Simulation summary

With Stillinger-Weber (force field), we obtain for Hg5S4Se (Cm) a unit-cell volume of 513.8 Å³ and a number of formula units Z of 2.
With LDA, we obtain for gamma-CuCl a unit-cell volume of 141.3 Å³, a number of formula units Z of 4 and a volume per atom of 17.66 Å³.
With PET-OMat-S+D3(BJ) (machine-learned potential), we obtain for zinc-blende AlAs a unit-cell volume (Z = 4) of 182.3 Å³.
With N12, we obtain for ZnInGaTe2Se2 (C2) a unit-cell volume (14 atoms) of 402.5 Å³ and a volume per atom of 28.75 Å³.
Calculations on BiSbTe3 (P2_1/m) with MACE-MPA-0+D3(BJ) (machine-learned potential) yield a unit-cell volume (10 atoms) of 328.2 Å³ and a volume per atom of 32.82 Å³.
With MACE-MPA-0 (machine-learned potential), we obtain for the Ta-Nb-W-Ag compound Ta3NbW2Ag2 (Pmm2) (remark: doubtful: it relaxed to a cell whose proportions differ from the given one's by over 8%) a unit-cell volume (8 atoms) of 143.7 Å³.
Calculations on Co3Zn2Ge (P-3m1) with PET-OMat-S (machine-learned potential) yield a unit-cell volume of 70.98 Å³, a number of formula units Z of 1 and a volume per atom of 11.83 Å³.
With PBEsol, we obtain for magnesium manganese indium selenide (MgMnIn4Se8) (R3m) (remark: not the ground state) a unit-cell volume (hexagonal axes, 42 atoms) of 1065 Å³.
With r2SCAN, we obtain for mercury zinc selenide (Hg2ZnSe3) (P3m1) a unit-cell volume (6 atoms) of 163.0 Å³.
Calculations on PdNi3Si4 (Pm) with r2SCAN yield a unit-cell volume of 101.2 Å³ and a number of formula units Z of 1.
With MACE-MPA-0 (machine-learned potential), we obtain for the Ta-Fe-Bi compound Ta6FeBi2 (P-62m) a unit-cell volume of 167.3 Å³ and a number of atoms in the cell of 9.
With r2SCAN, we obtain for thallium cadmium lead sulfide (Tl2CdPbS4) (I-42m) a unit-cell volume (16 atoms) of 424.2 Å³.
With r2SCAN+U, we obtain for CoGeF8 (P-43m) a unit-cell volume of 157.0 Å³ and a number of formula units Z of 1.
With r2SCAN, we obtain for chromium palladium telluride (Cr2Pd9Te) (P4/mmm) a unit-cell volume (12 atoms) of 184.8 Å³.
With MACE-MPA-0 (machine-learned potential), we obtain for scandium titanium nitride (ScTi3N4) (Cmmm) a unit-cell volume of 160.4 Å³, a number of atoms in the cell of 16 and a volume per atom of 10.02 Å³.
With r2SCAN, we obtain for Y2ZrNiCu2Al3 (Amm2) a unit-cell volume of 322.4 Å³ and a number of formula units Z of 2.